DFT results

r2SCAN+rVV10 gives BiTiRuO6 (bismuth titanium ruthenium oxide) in P312 a unit cell volume of 112.5 Å³ and a number of atoms in the cell of 9.
PBEsol predicts that SnMgP2O8 in C2/m has a conventional cell volume of 274.8 Å³ and a number of atoms in the cell of 24.
r2SCAN+U predicts that LaCoO3 in P-1 has a unit cell volume (10 atoms) of 114.9 Å³ and a volume per atom of 11.49 Å³.
LDA predicts that Pb2SSe in P4/nmm has a cell volume of 206.4 Å³ and a number of atoms in the cell of 8.